First-principles data

crystal, space group, case, theory, remark, result
tetragonal B2Fe5Nb2W, "P4/mbm, No. 127", -, r2SCAN meta-GGA, -, net moment 0.0 μB/atom
cubic RhTiZn2, "F-43m, No. 216", -, r2SCAN meta-GGA, -, states at the Fermi level per eV per atom of its element (Ti 3d) 1.89; states at the Fermi level per eV per atom of its element (Rh 4d) 0.40; states at the Fermi level per eV per atom of its element (Zn 3d) 0.024
trigonal AlAs2Ga3N2, "P3m1, No. 156", -, DFT (PBEsol), without LO-TO splitting, top optical phonon 602 cm-1
AgMg2InS4, Cmmm, -, r2SCAN+rVV10, -, volume 19 Å³/atom
tetragonal MoNb3Ru2, "P4/mmm, No. 123", -, r2SCAN meta-GGA, -, lattice constant a 3.188 Å; lattice constant c 9.505 Å; density 9.915 g/cm³; mean distance to the nearest neighbour 2.731 Å; shortest distance from Mo to its first shell of neighbours 2.737 Å; longest distance from Mo to its first shell of neighbours 2.737 Å
Sr3Ni4Sb4, I-43m, -, r2SCAN meta-GGA, -, mean Bader charge (Sr) 1.35 e; mean Bader charge (Ni) -0.24 e; mean Bader charge (Sb) -0.77 e
tetragonal AuRhTiZn, "P4mm, No. 99", -, r2SCAN meta-GGA, -, field gradient Vzz (Ti) 0.68 ×10²¹ V/m²; field gradient's asymmetry (Ti) 0.00; quadrupole coupling size (Ti) 4.09 MHz; highest NQR line (Ti) 0.876 MHz; field gradient's asymmetry (Rh) 0.00
tetragonal In5La2Mg, "I4/mmm, No. 139", -, r2SCAN meta-GGA, -, shear modulus 36.3 GPa; Young's modulus 88.7 GPa; Poisson ratio 0.22; density 6.77 g/cm³; hydrostatic bulk modulus 53.3 GPa; universal anisotropy index 0.09
tetragonal As4FeLa4O4Ru3, "P-42m, No. 111", -, r2SCAN meta-GGA, "metallic, and in good metals electrons carry most of the heat", bulk over shear modulus 1.96; longitudinal sound speed 4.80 km/s; transverse sound speed 2.65 km/s; mean sound speed 2.95 km/s; Debye temperature 334 K; minimum lattice thermal conductivity 0.81 W/(m K)
monoclinic Au2O4Zn, "C2/m, No. 12", "temperature: 900, bands: hse06, carriers: electrons, doping: 19", r2SCAN's bands fitted to HSE06's (with spin-orbit coupling), -, "band gap of the bands used, in HSE06 with spin-orbit coupling 2.45 eV"
alpha-GaPO4, P3121, "N on O's site, site 6c at 0.13 0.73 0.8, in the growth that favours it most", r2SCAN with HSE06 band edges, -, formation energy with Fermi level at valence band top (charge 0) 2.58 eV; formation energy with Fermi level at valence band top (charge -1) 5.89 eV
Y2RuSi, P21/m, -, r2SCAN meta-GGA, -, mean Bader basin volume (Y) 16.8 Å³; mean Bader basin volume (Ru) 28.9 Å³; mean Bader basin volume (Si) 25.4 Å³
hexagonal niobium diboride, -, -, r2SCAN meta-GGA, -, rms displacement along one axis at 298 K (Nb) 0.051 Å; rms displacement along one axis at 298 K (B) 0.059 Å
V4CrMn5, P4/mmm, -, r2SCAN meta-GGA, -, permittivity at 633 nm (ε1) 3.1; permittivity at 633 nm (ε2) 18
triclinic C16H20MnN2O18, "P-1, No. 2", -, r2SCAN+U+rVV10, -, energy above hull 239 meV/atom; density 1.86 g/cm³
cubic Co2HfZr, "Fm-3m, No. 225", -, r2SCAN meta-GGA, -, plasma frequency 4.40 eV; rms Fermi velocity 5.22 ×10⁵ m/s; resistivity times mean free path 14.1 ×10⁻¹⁶ Ω m²; spin polarisation of current 46 %